According to r2SCAN+rVV10, tetragonal Cs2MgTe2 (P42/mcm) has a total magnetic moment per formula unit of 0.00 μB.
According to r2SCANh, orthorhombic BaZnAs2 (Imm2) has a total magnetic moment per formula unit of 0.00 μB.
At the PBE+U level, LaFe7O12 (Im-3) (remark: other calculations of this phase find no net moment) shows a total magnetic moment per formula unit of 5.0 μB.
At the r2SCAN level, orthorhombic Ni3P2 (Cmcm) shows a total magnetic moment per formula unit of 0.00 μB.
According to PBEsol, FeTe (P63/mmc) (remark: other calculations of this phase find no net moment) has a total magnetic moment per formula unit of 1.44 μB.
According to PBEsol, NbVCo10 (C2/m) (remark: doubtful; another spin order may be lower) has a total magnetic moment per formula unit of 9.17 μB.
According to r2SCAN, tetragonal GdReO4I2 (I-4m2) has a total magnetic moment per formula unit of 0.00 μB.
According to HSE06+D3, monoclinic Ag2RhSiSe5 (P21/m) has a total magnetic moment per formula unit of 0.00 μB.
According to r2SCAN, orthorhombic Ta16Au3C8Sb3 (Imm2) has a total magnetic moment per formula unit of 0.00 μB.
According to PBE, trigonal ZrTiCu2 (P3m1) has a total magnetic moment per formula unit of 0.14 μB.
At the r2SCAN level, monoclinic Y4Sc3Rh2 (C2/m) shows a total magnetic moment per formula unit of 0.37 μB.
According to r2SCAN, cubic K2AgFeF6 (Fm-3m) has a total magnetic moment per formula unit of 0.00 μB.
According to PBEsol, hexagonal TaMn6Al3As3 (P-6m2) (remark: another spin order may be lower) has a total magnetic moment per formula unit of 11.43 μB.
According to r2SCAN, trigonal MgZnS2 (P3m1) has a total magnetic moment per formula unit of 0.00 μB.
At the r2SCAN level, AgF2 (Immm) shows a total magnetic moment per formula unit of 0.00 μB.
At the PBE level, rhombohedral Y2Fe3Pt (R-3m) shows a total magnetic moment per formula unit of 5.92 μB.
At the r2SCAN level, orthorhombic ZrAl2Ge (Pmma) shows a total magnetic moment per formula unit of 0.00 μB.
At the r2SCAN level, monoclinic LaYTa2O8 (C2) shows a total magnetic moment per formula unit of 0.00 μB.
According to r2SCAN, tetragonal SrVO3F (P4/nmm) has a total magnetic moment per formula unit of 0.00 μB.
At the r2SCAN level, BaMo2O6 (P4/mmm) shows a total magnetic moment per formula unit of 0.00 μB.
According to r2SCAN, tetragonal VFe (P4/nmm) has a total magnetic moment per formula unit of 0.00 μB.
At the r2SCAN level, hexagonal TaReIr (P63/mmc) shows a total magnetic moment per formula unit of 0.00 μB.
According to HSE06, double perovskite Ca2AlNbO6 has a total magnetic moment per formula unit of 0.00 μB.
According to RPBE, A15 Nb3Au has a total magnetic moment per formula unit of 0.00 μB.
At the r2SCAN level, orthorhombic VMn5Ru6 (Cmmm) shows a total magnetic moment per formula unit of 16.75 μB.
According to LDA (VWN), FeCoPd (Imm2) (remark: another spin order may be lower) has a total magnetic moment per formula unit of 4.67 μB.
According to PBEsol+SOC, tetragonal DyAgSb2 (P4/nmm) (remark: other calculations of this phase find no net moment) has a total magnetic moment per formula unit of 4.62 μB.
According to r2SCAN+rVV10, monoclinic Cu8Hg3WSi4Te8Se8 (C2) (remark: the magnetic order is undecided) has a total magnetic moment per formula unit of 1.87 μB.
According to r2SCAN, ZnBePN3 (Cc) has a total magnetic moment per formula unit of 0.00 μB.
According to r2SCAN, Cu4ScIn3Si4S16 (P-4) has a total magnetic moment per formula unit of 0.00 μB.
At the PBE0 level, orthorhombic Mg15ZrSi16O48 (Cmm2) shows a total magnetic moment per formula unit of 0.00 μB.
According to r2SCAN+U, gillespite II (BaFeSi4O10) has a total magnetic moment per formula unit of 4.0 μB.